{"formula": "Sn4Ag3SiP6", "sg": "I-42m", "xc": "r2SCAN meta-GGA", "crystallographic density Dx [g cm⁻³]": 5.42, "signed distance to the hull of all other phases (positive above) [meV per atom]": 21, "cohesion energy [eV/atom]": 3.40}
{"formula": "struvite-type RbMgAsO4·6H2O", "xc": "r2SCAN+rVV10", "crystallographic density Dx [g cm⁻³]": 2.46}
{"formula": "Sc2BC2", "sg": "I4/mmm", "xc": "r2SCAN meta-GGA", "crystallographic density Dx [g cm⁻³]": 3.50, "signed distance to the hull of all other phases (positive above) [meV per atom]": -21, "cohesion energy [eV/atom]": 6.59, "DOS at EF [per eV per atom]": 0.35}
{"formula": "β-quartz GeO2", "sg": "P6222", "lab value": "GeO2 (phase not stated): density 4.25 g/cm³, cohesive energy 5.01 eV per atom (heats of formation)", "xc": "r2SCAN meta-GGA", "crystallographic density Dx [g cm⁻³]": 3.55, "signed distance to the hull of all other phases (positive above) [meV per atom]": 134, "cohesion energy [eV/atom]": 4.87}
{"formula": "amorphous Si69Y23La8 oxide", "xc": "a learned potential", "dens. [g cm⁻³]": 3.250, "number density n [atoms/nm³]": 69.160, "mean cation coordination number": 4.789}
{"formula": "Si15.8Al8.2B6.8Ti5O64.2 glass", "xc": "r2SCAN+rVV10", "remark": "a learned potential made the glass", "dens. [g cm⁻³]": 2.493, "modulus of elasticity in tension [GPa]": 72.299, "mean cation coordination number": 3.963, "average bond length d_avg [Å]": 1.654, "formation energy E_f [eV/atom]": -2.956}
{"formula": "amorphous Sb28Ge21Si6Te45", "xc": "r2SCAN+rVV10", "remark": "a learned potential made the glass", "mass density ρm [g cm⁻³]": 5.53}
{"formula": "ZrN (zirconium nitride)", "sg": "P63/mmc", "lab value": "ZrN (Fm-3m): cohesive energy 335 kcal/mol; ZrN (fcc, Fm-3m): density 7.09 g/cm³", "xc": "r2SCAN meta-GGA", "crystallographic density Dx [g cm⁻³]": 7.23, "signed distance to the hull of all other phases (positive above) [meV per atom]": -92, "cohesion energy [eV/atom]": 7.19, "DOS at EF [per eV per atom]": 0.10}
{"formula": "NbPO5", "sg": "C2/c", "xc": "r2SCAN meta-GGA", "crystallographic density Dx [g cm⁻³]": 4.30, "signed distance to the hull of all other phases (positive above) [meV per atom]": 226, "cohesion energy [eV/atom]": 5.88}
{"formula": "SrPdAlGe2", "sg": "I-4m2", "xc": "r2SCAN meta-GGA", "crystallographic density Dx [g cm⁻³]": 6.12}
{"formula": "Ni5Se4O12Br2", "sg": "P-1", "xc": "r2SCAN+U", "crystallographic density Dx [g cm⁻³]": 4.72, "signed distance to the hull of all other phases (positive above) [meV per atom]": 0}
{"formula": "Ti2Li3KF12", "sg": "R-3", "xc": "r2SCAN meta-GGA", "crystallographic density Dx [g cm⁻³]": 1.26, "cohesion energy [eV/atom]": 4.83}
{"formula": "AgSrBa4", "sg": "P21/m", "xc": "r2SCAN meta-GGA", "remark": "elastically unstable", "crystallographic density Dx [g cm⁻³]": 3.74}
{"formula": "LaVO3 (lanthanum vanadite)", "sg": "Pnma", "xc": "r2SCAN meta-GGA", "crystallographic density Dx [g cm⁻³]": 6.56, "signed distance to the hull of all other phases (positive above) [meV per atom]": -53, "cohesion energy [eV/atom]": 6.71}
{"formula": "PbGeClF3", "sg": "P213", "xc": "r2SCAN+rVV10", "crystallographic density Dx [g cm⁻³]": 5.54, "signed distance to the hull of all other phases (positive above) [meV per atom]": 43, "cohesion energy [eV/atom]": 4.00}
{"formula": "Sc8HTe12", "sg": "Amm2", "case": "spin-restricted", "xc": "r2SCAN+rVV10", "crystallographic density Dx [g cm⁻³]": 5.27, "cohesion energy [eV/atom]": 4.43, "DOS at EF [per eV per atom]": 0.237}
{"formula": "V5Ge2B", "sg": "I4/mcm", "xc": "r2SCAN meta-GGA", "crystallographic density Dx [g cm⁻³]": 6.88, "signed distance to the hull of all other phases (positive above) [meV per atom]": 49, "cohesion energy [eV/atom]": 5.16, "DOS at EF [per eV per atom]": 0.54}
{"formula": "WNa4Se4S", "sg": "P212121", "case": "spin-restricted", "xc": "r2SCAN meta-GGA", "crystallographic density Dx [g cm⁻³]": 3.81, "cohesion energy [eV/atom]": 3.45}
{"formula": "Al3In2FeY3", "sg": "P-62m", "xc": "r2SCAN meta-GGA", "crystallographic density Dx [g cm⁻³]": 5.37}
{"formula": "Mo5O12F3", "sg": "P1", "lab value": "MoO2.4F0.6 (alloy, ReO3 type, Pm-3m): density 4.11 g/cm³ (observed density)", "xc": "r2SCAN+U", "crystallographic density Dx [g cm⁻³]": 4.23}
{"formula": "Sn2In4SeS", "sg": "I-4", "xc": "r2SCAN meta-GGA", "crystallographic density Dx [g cm⁻³]": 5.225, "nearest-neighbor distance averaged over all atoms [Å]": 2.712, "lattice parameter a [Å]": 6.307, "lattice constant c [Å]": 12.91, "mean bond length at the Se site for 4-fold coordination [Å]": 2.768, "mean bond length at the S site for 4-fold coordination [Å]": 2.670}
{"formula": "La3NiBi", "sg": "Pnma", "xc": "r2SCAN meta-GGA", "crystallographic density Dx [g cm⁻³]": 7.28, "signed distance to the hull of all other phases (positive above) [meV per atom]": 74, "cohesion energy [eV/atom]": 4.36, "DOS at EF [per eV per atom]": 0.98}
{"formula": "AsSe glass (atomic ratio As:Se = 37:63)", "xc": "r2SCAN+rVV10", "remark": "a learned potential made the glass", "dens. [g cm⁻³]": 4.367, "modulus of elasticity in tension [GPa]": 14.121, "average coordination number": 2.370, "average bond length d_avg [Å]": 2.423, "formation energy E_f [eV/atom]": -0.027}
{"formula": "Mn3RhH", "sg": "P-4m2", "xc": "r2SCAN meta-GGA", "crystallographic density Dx [g cm⁻³]": 7.64, "signed distance to the hull of all other phases (positive above) [meV per atom]": 50, "cohesion energy [eV/atom]": 3.71, "DOS at EF [per eV per atom]": 0.49}
{"formula": "Sr3CuO2(O2)2", "sg": "P21/c", "xc": "r2SCAN+U+rVV10", "crystallographic density Dx [g cm⁻³]": 4.97, "signed distance to the hull of all other phases (positive above) [meV per atom]": 44}
{"formula": "Nb2ZrO5", "sg": "P21/c", "xc": "r2SCAN+rVV10", "crystallographic density Dx [g cm⁻³]": 6.60, "signed distance to the hull of all other phases (positive above) [meV per atom]": 8, "cohesion energy [eV/atom]": 7.27, "DOS at EF [per eV per atom]": 0.12}
{"formula": "palmierite-type lead orthovanadate", "xc": "r2SCAN meta-GGA", "crystallographic density Dx [g cm⁻³]": 7.49, "signed distance to the hull of all other phases (positive above) [meV per atom]": 22, "cohesion energy [eV/atom]": 5.17}
{"formula": "Cu3RbSe2", "sg": "R-3m", "xc": "r2SCAN+rVV10", "crystallographic density Dx [g cm⁻³]": 5.40, "signed distance to the hull of all other phases (positive above) [meV per atom]": 149, "cohesion energy [eV/atom]": 3.50}
{"formula": "Y4GeS3", "sg": "R-3m", "xc": "r2SCAN meta-GGA", "crystallographic density Dx [g cm⁻³]": 4.86, "signed distance to the hull of all other phases (positive above) [meV per atom]": 61, "cohesion energy [eV/atom]": 5.63, "DOS at EF [per eV per atom]": 0.26}
{"formula": "SnTi9Si2C6", "sg": "R3m", "xc": "r2SCAN meta-GGA", "crystallographic density Dx [g cm⁻³]": 5.03, "cohesion energy [eV/atom]": 6.49, "DOS at EF [per eV per atom]": 0.329}
{"formula": "InZrHfN", "sg": "P2/c", "case": "2/2 SL", "xc": "r2SCAN meta-GGA", "crystallographic density Dx [g cm⁻³]": 9.690, "nearest-neighbor distance averaged over all atoms [Å]": 2.450, "lattice parameter a [Å]": 7.684, "length of lattice vector b [Å]": 6.517, "lattice constant c [Å]": 5.627, "cell angle beta (conventional cell) [deg]": 104.2}
{"formula": "NiRaO3", "sg": "P4mm", "xc": "r2SCAN meta-GGA", "crystallographic density Dx [g cm⁻³]": 8.70, "cohesion energy [eV/atom]": 4.44}